{"compound": "triclinic sodium lanthanum sulfate (NaLa(SO4)2)", "space_group": "P-1", "method": "r²SCAN", "hole Frohlich coupling": 11.0, "mean longitudinal polar phonon [meV]": 49}
{"compound": "monoclinic Pd3Zn2O8", "space_group": "C2/m", "method": "r²SCAN", "hole Frohlich coupling": 1.56, "hole polaron binding [meV]": 76, "hole polaron mass [m_e]": 3.7, "mean longitudinal polar phonon [meV]": 49}
{"compound": "α-lanthanum metaborate", "method": "r²SCAN", "hole Frohlich coupling": 5.60, "mean longitudinal polar phonon [meV]": 70}
{"compound": "ZnGe2F6", "space_group": "C2/c", "method": "r2SCAN+rVV10 and r2SCAN", "hole Frohlich coupling": 6.50, "mean longitudinal polar phonon [meV]": 40}
{"compound": "orthorhombic Ga2Na2GeS6", "space_group": "Fdd2", "method": "r²SCAN", "hole Frohlich coupling": 2.77, "hole polaron binding [meV]": 82, "hole polaron mass [m_e]": 1.9, "mean longitudinal polar phonon [meV]": 29}
{"compound": "monoclinic CaSr3Ba2Te6", "space_group": "C2/m", "method": "r2SCAN+rVV10 and r2SCAN", "hole Frohlich coupling": 1.78, "hole polaron binding [meV]": 36, "hole polaron mass [m_e]": 0.75, "mean longitudinal polar phonon [meV]": 20}